Calculated properties

SrMg$_{5}$N$_{2}$Sb$_{2}$ in I4/mmm, #139 / HSE06 (remark: doubtful: the cell and its end members may not have kept one structure) / ΔH$_{mix}$ relative to Sr$_{3}$NSb (Pm$\bar{3}$m) and Mg$_{3}$NSb (Pm$\bar{3}$m) 77.05 meV per atom